Compound, Symmetry, Case, observed, Functional, Remark, Magnetization M [μB/atom]
Pd3Ge2O5, Cmmm, -, -, r2SCAN, -, 0.00
NbPt2Ti5, "P-4m2, no. 115", -, -, r2SCAN, -, 0.00
Fe2B2O5, P-1, -, -, r2SCAN, in its own antiferromagnetic order, 0.00
B2MoNiTa, "Imm2, no. 44", -, -, r2SCAN, -, 0.00
AuCu3-type Al3Pu, -, +1.5% (001) biaxial strain, -, r2SCAN+SOC, -, 0.00
AsCoRh, "Pnma, no. 62", -, -, r2SCAN, -, 0.00
CrF6Nb, "I4/mmm, no. 139", -, -, r2SCAN+U, -, 0.00
GeOs, "P2_13, no. 198", -, -, r2SCAN, -, 0.00
FeLaO3, "R-3c, no. 167", -, "FeLaO3 (orthorhombic perovskite, Pnma): saturation moment per atom 0.0088 μB (single crystal, in a saturating field, weak ferromagnetic moment of canted antiferromagnet, bulk)", HSEsol, -, 1.00
wurtsalt ZnZrN2, P3m1, -, -, HSE06, -, 0.00
Be5Si3, "Cmcm, no. 63", -, -, r2SCAN, -, 0.00
CrNbSn4, "F222, no. 22", -, -, r2SCAN, -, 0.00